## Sc2ZnSb4 (P-4m2), +1.6% biaxial strain in the (001) plane, other dimensions held
vdW-DF2 results
average in-plane normal stress (+ tensile, − compressive): 1.786 GPa